Ni$_{2}$Se$_{3}$ [R$\bar{3}$, no. 148], using the V$_{2}$Se$_{3}$ cell parameters / PBEsol+DMFT / electronic specific heat coefficient: 9.840 mJ/(mol K²)